Calculated properties

compound; symmetry; functional; result
Gd₂RhAu; Amm2, no. 38; r2SCAN; "energy above the hull (EAH) 8 meV/atom; cohesion energy 5.06 eV/atom; electronic density of states at the Fermi level N(EF) 0.62 per eV per atom; unrenormalised electronic heat capacity coefficient 5.84 mJ/(mol K²); crystal density 11.1 g cm⁻³; formation energy per atom including spin-orbit coupling -0.848 eV/atom"
CePd3Ga8; R-3m; r2SCAN; "energy above the hull (EAH) 8 meV/atom; cohesion energy 3.83 eV/atom; electronic density of states at the Fermi level N(EF) 0.25 per eV per atom; unrenormalised electronic heat capacity coefficient 7.2 mJ/(mol K²); crystal density 8.35 g cm⁻³"
VMo3; Fm-3m; r2SCAN; "energy above the hull (EAH) 3 meV/atom; cohesion energy 5.49 eV/atom; electronic density of states at the Fermi level N(EF) 0.50 per eV per atom; unrenormalised electronic heat capacity coefficient 4.72 mJ/(mol K²); crystal density 9.38 g cm⁻³"
Sc₆Pd₂Si; P6̄2m, no. 189; r2SCAN; "energy above the hull (EAH) 92 meV/atom; cohesion energy 4.70 eV/atom; electronic density of states at the Fermi level N(EF) 0.48 per eV per atom; unrenormalised electronic heat capacity coefficient 10.08 mJ/(mol K²); crystal density 4.59 g cm⁻³"
IrZnB; P2₁/m, no. 11; r2SCAN; "energy above the hull (EAH) 33 meV/atom; cohesion energy 5.21 eV/atom; electronic density of states at the Fermi level N(EF) 0.31 per eV per atom; unrenormalised electronic heat capacity coefficient 2.16 mJ/(mol K²); crystal density 12.52 g cm⁻³; formation energy per atom including spin-orbit coupling -0.272 eV/atom"
Ta₂NbRu; P4/mmm, no. 123; r2SCAN; "energy above the hull (EAH) 16 meV/atom; cohesion energy 7.46 eV/atom; electronic density of states at the Fermi level N(EF) 0.40 per eV per atom; unrenormalised electronic heat capacity coefficient 3.80 mJ/(mol K²); crystal density 13.73 g cm⁻³; formation energy per atom including spin-orbit coupling -0.305 eV/atom"
Sc6Ru5As; Immm; r2SCAN; "energy above the hull (EAH) 35 meV/atom; cohesion energy 5.57 eV/atom; electronic density of states at the Fermi level N(EF) 0.32 per eV per atom; unrenormalised electronic heat capacity coefficient 8.9 mJ/(mol K²); crystal density 7.07 g cm⁻³"
Sr₃PdGa₃Ge₂; P6̄2m, no. 189; r2SCAN; "energy above the hull (EAH) 129 meV/atom; cohesion energy 3.44 eV/atom; electronic density of states at the Fermi level N(EF) 0.43 per eV per atom; unrenormalised electronic heat capacity coefficient 9.09 mJ/(mol K²); crystal density 5.79 g cm⁻³"
Y₃Se₂S₂; C2/m, no. 12; r2SCAN+rVV10; "energy above the hull (EAH) 2 meV/atom; cohesion energy 5.81 eV/atom; electronic density of states at the Fermi level N(EF) 0.25 per eV per atom; unrenormalised electronic heat capacity coefficient 4.06 mJ/(mol K²); crystal density 4.61 g cm⁻³"
Bi₂Ge₃S₆; R3m, no. 160; r2SCAN+rVV10; "energy above the hull (EAH) 130 meV/atom; cohesion energy 3.49 eV/atom; electronic density of states at the Fermi level N(EF) 0.16 per eV per atom; unrenormalised electronic heat capacity coefficient 4.3 mJ/(mol K²); crystal density 5.45 g cm⁻³; formation energy per atom including spin-orbit coupling -0.195 eV/atom"
ScSnTe; P4/nmm; r2SCAN+rVV10; "energy above the hull (EAH) 83 meV/atom; cohesion energy 4.29 eV/atom; electronic density of states at the Fermi level N(EF) 0.47 per eV per atom; unrenormalised electronic heat capacity coefficient 3.30 mJ/(mol K²); crystal density 6.47 g cm⁻³; formation energy per atom including spin-orbit coupling -0.895 eV/atom"
Hf₄Fe₃Ru; P4/mmm, no. 123; r2SCAN; "energy above the hull (EAH) 48 meV/atom; cohesion energy 6.03 eV/atom; electronic density of states at the Fermi level N(EF) 0.23 per eV per atom; unrenormalised electronic heat capacity coefficient 4.24 mJ/(mol K²); crystal density 12.89 g cm⁻³; formation energy per atom including spin-orbit coupling -0.324 eV/atom"